{"formula": "Ag₈Al₇TcF₃₂", "sg": "P-1, triclinic", "xc": "DFT (r2SCAN)", "conventional cell volume [Å³]": 605.3, "number of atoms in the cell": 48}